DFT results

compound	symmetry	functional	remark	magnetic moment [μB per formula unit]
CdSiAsP	I2₁2₁2₁	DFT (r2SCAN)	-	0.00
GeSbTe₃	P3̄1m	hybrid DFT (HSE06)	-	0.00
Cs2FeAsI	Ima2	DFT (LDA)	another spin order may be lower	2.05
PbHg₂I₆	C2/m	r2SCAN+rVV10	-	0.00
Ga₂TaO₃	P1̄	DFT (r2SCAN)	-	0.00
MnFeCo₃PtNi₂	P2/m	WC	another spin order may be lower	12.48
Ti₂YScO₆	P3m1	DFT (PBEsol)	another spin order may be lower	1.91
KAsSe₂	Cc	r2SCAN+rVV10	-	0.00
TiCrPt₄	P6₃/mmc	DFT (PBE)	-	0.00
WVS3Se	P3m1	LDA (VWN)	-	0.38
YFe6Co7	R-3c	DFT (r2SCAN)	-	28.52
CdInAsTe	Pmn2₁	r2SCAN+rVV10	-	0.00